r²SCAN and r²SCAN+rVV10 predicts that YAgTeSe [P21] (remark: signs depend on the cell's orientation) has an electro-optical coefficient r22 of 2.17 pm/V, an electro-optical coefficient r43 of 1.65 pm/V, an electro-optical coefficient r61 of -1.38 pm/V, an electro-optical coefficient r32 of 1.32 pm/V, an electro-optical coefficient r12 of -0.94 pm/V and an electro-optical coefficient r63 of -0.43 pm/V.
r2SCAN predicts that the (111) surface of Sr2CuSi3 [Fmmm] has a surface energy of 0.91 J m⁻².